Simulation summary

Calculations on CS14 (R-3m, No. 166) (at 6 GPa) with vdW-DF-cx yield a lowest optical phonon at the zone centre (negative if imaginary) of 40.19 cm⁻¹. With r2SCAN, we obtain for NiTi7O16 (P-4m2) a volume of 11.2 Å³ per atom. Calculations on magnetite (ferroferric oxide) with PBEsol+SOC (remark: doubtful: the run may have ended in a false, metastable or unconverged electronic or spin state) yield a largest spin moment on one atom of 3.749 μB. When it is measured, the ordered moment is 4 μB (powder, for Fe, 298 K, A (tetrahedral) site, room temperature uncertain). Calculations on Cr4Rh7Pt (P-1) with r2SCAN yield a volume of 13.7 Å³ per atom.